DFT results

According to PET-OMAD-S (machine-learned potential), MgCu2GeTe4 (I-42m) has a unit cell volume of 447.9 Å³ and a number of atoms in the cell of 16.
At the r2SCAN level, Heusler TmCu2In shows a unit cell volume (16 atoms) of 277.0 Å³.
At the PBEsol level, SrMn3O4 (Cmmm) shows a unit cell volume (Z = 2) of 205.7 Å³ and a volume per atom of 12.86 Å³.
According to r2SCAN+rVV10, Na6MnSe4 (P63mc) has a volume of the conventional unit cell (Z = 2) of 536.1 Å³.
According to PBEsol, beta-Si3N4 (P63/m) has a unit cell volume (Z = 2) of 146.7 Å³.
At the r2SCAN level, Mn2Pd4InBi (C2/m) shows a unit cell volume of 272.8 Å³, a number of formula units Z of 2 and a volume per atom of 17.05 Å³.
According to r2SCAN, Ca2Cu6As5 (C2/m) has a unit-cell volume (26 atoms) of 441.2 Å³.
According to LDA, cubic SrSnO3 (Pm-3m) has a volume of the unit cell of 66.09 Å³ and a number of atoms in the cell of 5.
At the r2SCAN level, Heusler Co2NbGa shows a cell volume (Z = 4) of 207.7 Å³.
At the HSE06 level, Ca2SiSe4 (P21/m) shows a cell volume V of 360.2 Å³ and a number of atoms in the cell of 14.
According to BEEF-vdW, SrRhSb (P63/mmc) has a unit cell volume of 164.1 Å³, a number of formula units Z of 2 and a volume per atom of 27.36 Å³.
According to PBE, Mg3CdCo2Te6 (Pm) has a conventional cell volume (12 atoms) of 381.7 Å³.
At the MACE-MPA-0 (machine-learned potential) level, Hf4Pd2AgAu5 (I4mm) shows a unit cell volume (Z = 2) of 437.9 Å³.
At the MACE-MPA-0 (machine-learned potential) level, C3Si5 (R3m) shows a volume of the conventional unit cell (hexagonal axes) of 293.8 Å³, a number of atoms in the cell of 24 and a volume per atom of 12.24 Å³.
At the r2SCAN+rVV10 level, silver tetrachloroaluminate (AgAlCl4) (I-4) shows a conventional cell volume (Z = 2) of 318.5 Å³.
At the MACE-MPA-0 (machine-learned potential) level, PdNi5Te3Se5 (Cm) shows a cell volume V (28 atoms) of 558.1 Å³ and a volume per atom of 19.93 Å³.
At the r2SCAN+rVV10 level, Cd3MnTe4 (Pnma) shows a cell volume V (Z = 4) of 1083 Å³.
At the r2SCAN+U level, CuFe2H2As2O10 (P-1) shows a unit cell volume of 188.0 Å³ and a number of formula units Z of 1.
According to r2SCAN+U, cobalt manganite (CoMn2O4) (I41/amd) has a unit cell volume (Z = 4) of 305.2 Å³.
At the PBEsol level, Nb2CuCS2 (P3m1) shows a cell volume of 85.58 Å³ and a number of formula units Z of 1.
According to HSE06, yttrium(III) phosphate (YPO4) (P6222) has a volume of the conventional unit cell (18 atoms) of 365.5 Å³.
At the PET-MAD-S 1.6 (machine-learned potential) level, HfTa (Cm) shows a cell volume (Z = 6) of 240.8 Å³.
According to PBEsol, Ag2CuIn2 (C2/m) has a unit-cell volume of 180.6 Å³ and a number of atoms in the cell of 10.
According to PET-OMat-S (machine-learned potential), BaCdCu (P-6m2) has a unit cell volume (3 atoms) of 90.77 Å³.
At the r2SCANh level, ordered Mg0.5Zn0.5Se0.5S0.5 (P3m1) shows a volume of the unit cell (4 atoms) of 91.08 Å³ and a volume per atom of 22.77 Å³.
According to PBE+D3(BJ), Ge3SnC4 (P3m1) has a unit-cell volume of 126.6 Å³ and a number of formula units Z of 1.
At the rVV10 level, C5H4N2O3Te2 (P-1) (remark: doubtful: the cell isn't fully relaxed) shows a conventional cell volume (Z = 2) of 433.6 Å³.
At the PET-OMat-S (machine-learned potential) level, InGa6P5As2 (R3m) shows a unit cell volume (hexagonal axes) of 942.5 Å³ and a number of atoms in the cell of 42.
According to r2SCAN+rVV10, Ru5IrNi3 (P31m) has a unit cell volume (Z = 1) of 114.2 Å³.
According to r2SCAN, ordered In0.2Ga0.8P0.8Sb0.2 (Imm2) has a unit cell volume (20 atoms) of 454.5 Å³.
At the BLYP level, BaCaNiSbO6 (F-43m) shows a volume of the conventional unit cell (Z = 4) of 527.8 Å³ and a volume per atom of 13.19 Å³.
At the MACE-MPA-0 (machine-learned potential) level, Ir5CoSi2Ge (Pm) shows a unit cell volume of 123.6 Å³ and a number of atoms in the cell of 9.